DFT results

Y4Cu3Ga in Pmm2 by DFT-r2SCAN => field gradient Vzz (Ga) 6.65 ×10²¹ V/m², field gradient's asymmetry (Ga) 0.04, quadrupole coupling size (Ga) 27.5 MHz, highest NQR line (Ga) 13.7 MHz
Ba6RhP2Br3 in C2/m by r2SCAN+rVV10 => field gradient Vzz (Rh) -0.161 ×10²¹ V/m², field gradient's asymmetry (Rh) 0.57, field gradient Vzz (P) 1.55 ×10²¹ V/m², field gradient's asymmetry (P) 0.01
La2NiAgZn in P21/m by DFT-r2SCAN => field gradient Vzz (Ni) 7.98 ×10²¹ V/m², field gradient's asymmetry (Ni) 0.38, quadrupole coupling size (Ni) 31.2 MHz, highest NQR line (Ni) 16.0 MHz, field gradient Vzz (Ag) 9.32 ×10²¹ V/m², field gradient's asymmetry (Ag) 0.18
BiGaAlSe4 in P4/nnc by r2SCAN+rVV10 => field gradient Vzz (Se) -10.1 ×10²¹ V/m², field gradient's asymmetry (Se) 0.87
La2Fe2Si2B in C2/m by DFT-r2SCAN => field gradient Vzz (La) 3.08 ×10²¹ V/m², field gradient's asymmetry (La) 0.19, quadrupole coupling size (La) 15.3 MHz, highest NQR line (La) 3.27 MHz, field gradient Vzz (Fe) 3.53 ×10²¹ V/m², field gradient's asymmetry (Fe) 0.84
Ti2Cu3Ga3 in Pmmm by DFT-r2SCAN => field gradient Vzz (Ti) -0.45 ×10²¹ V/m², field gradient's asymmetry (Ti) 0.68, quadrupole coupling size (Ti) 2.70 MHz, highest NQR line (Ti) 0.550 MHz
TaSi in P213 by DFT-r2SCAN => field gradient Vzz (Ta) 1.13 ×10²¹ V/m², field gradient's asymmetry (Ta) 0.00, quadrupole coupling size (Ta) 87.0 MHz, highest NQR line (Ta) 18.6 MHz, field gradient Vzz (Si) -3.19 ×10²¹ V/m², field gradient's asymmetry (Si) 0.00
Y2Pd4GaAl3 in P-4m2 by DFT-r2SCAN => field gradient Vzz (Y) 3.22 ×10²¹ V/m², field gradient's asymmetry (Y) 0.30, field gradient Vzz (Ga) -1.11 ×10²¹ V/m², field gradient's asymmetry (Ga) 0.00, quadrupole coupling size (Ga) 4.61 MHz, highest NQR line (Ga) 2.30 MHz